DFT results

monoclinic Al6AsP5 in C2, No. 5
functional: DD-r2SCANH with spin-orbit coupling
excess of the smallest direct bandgap over the fundamental bandgap at the DD-r2SCANH level: 0.08 eV

monoclinic AgIn(SeO4)2 in C2/m, No. 12
functional: DD-r2SCANH with spin-orbit coupling
excess of the smallest direct bandgap over the fundamental bandgap at the DD-r2SCANH level: 0.17 eV

CsRb2BP2 in C2/c
functional: DD-r2SCANH with spin-orbit coupling
excess of the smallest direct bandgap over the fundamental bandgap at the DD-r2SCANH level: 0.37 eV